Calculated properties

cochromite (Cr2CoO4); r2SCAN+U; cobalt site moment: -2.48 μ_B; chromium site moment: 2.45 μ_B
Fe7Ge in I4/mmm; r2SCAN; germanium site moment: -0.13 μ_B
VS2 in R-3m; r2SCAN+rVV10; vanadium site moment: 1.03 μ_B; sulfur site moment: -0.10 μ_B
TiScAs2 in R-3m; r2SCAN; titanium site moment: 0.36 μ_B
Nb2SbO6 in C2/c; r2SCAN; niobium site moment: 0.22 μ_B
AlCr3V4 in P4/mmm; r2SCAN; vanadium site moment: -0.90 μ_B
UNaCsCl6 in P-31c; r2SCAN+U; uranium site moment: 1.89 μ_B
V5WCr6 in Cmmm; r2SCAN; tungsten site moment: -0.45 μ_B